Calculated properties

CaAu12Pb3Bi2 (space group Imm2) was studied in r2SCAN, where its cell volume (Z = 2) equals 775.1 Å³. Within r2SCAN, Ru8Ir (space group I4/mmm) is found to have a cell volume (Z = 2) of 245.2 Å³. AgSb3 (space group Pm-3m) was studied in PBE, where its cell volume equals 102.7 Å³ and its number of atoms in the cell equals 4. Within MACE-MPA-0 (machine-learned potential), Cd3Zn2Sc6Si (space group Amm2) is found to have a cell volume of 486.1 Å³ and a number of formula units Z of 2. Within r2SCAN+rVV10, CdTl2Se4 (space group I-4) is found to have a cell volume of 409.9 Å³, a number of formula units Z of 2 and a volume per atom of 29.28 Å³. RbBrF2 (space group R-3m) was studied in r2SCAN, where its cell volume (hexagonal axes) equals 323.0 Å³ and its number of atoms in the cell equals 12. Mn2LuSb2 (space group P-3m1) was studied in vdW-DF2, where its cell volume (5 atoms) equals 127.2 Å³. Within PBE, cubic perovskite AlLaO3 is found to have a cell volume of 55.64 Å³, a number of formula units Z of 1 and a volume per atom of 11.13 Å³. FeAgGeO4 (space group I-4) was studied in r2SCAN+U, where its cell volume (14 atoms) equals 209.4 Å³. TlAsF6 (space group R-3) was studied in r2SCAN, where its cell volume (hexagonal axes) equals 357.8 Å³ and its number of atoms in the cell equals 24. YLaO3 (space group P-6m2) was studied in PET-OMat-S+D3(BJ) (machine-learned potential), where its cell volume (Z = 1) equals 102.7 Å³. Au2Y (space group I4/mmm) was studied in LDA, where its cell volume equals 117.8 Å³ and its number of formula units Z equals 2. GdAuZn2 (space group Cmcm) was studied in r2SCAN, where its cell volume equals 304.8 Å³ and its number of formula units Z equals 4. Within r2SCAN+rVV10, NiPSe3 (space group C2/m) (remark: not the ground state) is found to have a cell volume of 431.5 Å³ and a number of formula units Z of 4. Al was studied in PBE+D3(BJ), where its cell volume (4 atoms) equals 63.27 Å³. CdPt2Ca2 (space group Immm) was studied in r2SCAN, where its cell volume equals 222.8 Å³ and its number of atoms in the cell equals 10. Ru2B3 (space group P63/mmc) was studied in PBEsol, where its cell volume (10 atoms) equals 92.31 Å³. Within r2SCAN, CuPaGeO (space group P4/nmm) is found to have a cell volume (8 atoms) of 122.7 Å³. Ga3Ni4Sc13 (space group P42/nmc) was studied in r2SCAN, where its cell volume (80 atoms) equals 1565 Å³. ZnCd3Te2S2 (space group Pmm2) was studied in vdW-DF-cx, where its cell volume equals 226.6 Å³ and its number of formula units Z equals 1. Within r2SCAN, BiZrSc (space group I4/mmm) is found to have a cell volume of 291.4 Å³ and a number of formula units Z of 4. Ti2PbSrO6 (space group I4mm) was studied in r2SCAN, where its cell volume equals 245.6 Å³ and its number of formula units Z equals 2. Within PBEsol, Y2ScInN4 (space group P2/m) is found to have a cell volume of 104.7 Å³ and a number of formula units Z of 1. Within LDA, Sr2CaBr6 (space group R-3m) is found to have a cell volume (hexagonal axes) of 862.4 Å³ and a number of formula units Z of 3.